Calculated properties

With DFT (r2SCAN), we obtain for Hf4Pt4AlInSb2 (I-4) a unit cell volume of 500.0 Å³, a number of formula units Z of 2 and a volume per atom of 20.83 Å³. Calculations on Rb<sub>2</sub>Cu<sub>3</sub>O<sub>4</sub> (I4/mmm, #139) with r2SCAN+U+rVV10 yield a unit-cell volume (Z = 2) of 304.2 Å³ and a volume per atom of 16.90 Å³. Calculations on AgB (I4/mmm, #139) with DFT (PBEsol) yield a unit-cell volume (Z = 4) of 111.3 Å³. Calculations on Sc<sub>6</sub>Bi<sub>2</sub>SbS<sub>3</sub> (C2/m, #12) with rMS-RPBEl yield a volume of the unit cell (24 atoms) of 529.1 Å³. Calculations on TlCdI3 (Pnma) with r2SCAN+rVV10 yield a unit cell volume of 719.2 Å³ and a number of formula units Z of 4. Calculations on CrVN<sub>2</sub> (P-6m2, #187) with DFT (PBE) yield a volume of the conventional unit cell (Z = 1) of 33.32 Å³ and a volume per atom of 8.330 Å³. Calculations on GaAlB<sub>2</sub>N<sub>4</sub> (Pm, #6) with DFT (PBE) yield a unit cell volume of 68.49 Å³ and a number of atoms in the cell of 8. With HSEsol, we obtain for BaAl<sub>2</sub>H<sub>2</sub> (P-3m1, #164) a volume of the unit cell (5 atoms) of 89.01 Å³ and a volume per atom of 17.80 Å³.